Computed values

At the GFN1-xTB (tight binding) level, InGaAlP₃ (space group P3m1, No. 156) shows a unit cell volume (6 atoms) of 139.2 Å³.
According to r2SCAN+rVV10, MgZn₂Be₂Te₅ (space group P4̄m2, No. 115) has a unit cell volume (80 atoms) of 2134 Å³.
At the LDA level, high quartz (silicon(IV) oxide) shows a unit cell volume of 120.8 Å³ and a number of atoms in the cell of 9.
At the EAM (force field) level, CoMo (space group Pm3̄m, No. 221) (remark: not the ground state) shows a unit cell volume (Z = 1) of 27.40 Å³ and a volume per atom of 13.70 Å³.
At the r2SCAN level, La₅Ir₂In (space group I4/mcm, No. 140) shows a cell volume V of 948.8 Å³ and a number of formula units Z of 4.
At the MACE-MPA-0 (machine-learned potential) level, SrIr₂In₉ (space group P6/mmm, No. 191) shows a unit cell volume of 299.4 Å³ and a number of formula units Z of 1.
At the MACE-MPA-0 (machine-learned potential) level, Rb5KAsBi (space group P3m1) shows a unit cell volume (8 atoms) of 379.7 Å³.
According to PBEsol, CsRb₂PF₆ (space group R3, No. 146) has a cell volume (hexagonal axes, 30 atoms) of 612.1 Å³.
At the PBE level, NbAs (niobium monoarsenide) (space group I4₁md, No. 109) shows a unit-cell volume of 141.9 Å³ and a number of atoms in the cell of 8.
At the rev-vdW-DF2 level, BiF5 (space group I4/m) shows a conventional cell volume of 185.5 Å³ and a number of formula units Z of 2.
According to r2SCAN, Ni₃RhGa₄ (space group R3, No. 146) has a unit cell volume (hexagonal axes) of 306.5 Å³ and a number of atoms in the cell of 24.
According to PBEsol, Ba₂ZrPbO₆ (space group C2/m, No. 12) has a unit cell volume (Z = 2) of 300.1 Å³.